- Li7Sr2Pt (space group R3m): r2SCAN meta-GGA cell volume (hexagonal axes, 30 atoms) 740.1 Å³, volume per atom 24.67 Å³
- Zr3Ti2Ga3 (space group P63/mcm): r2SCAN meta-GGA cell volume 298.9 Å³, number of atoms in the cell 16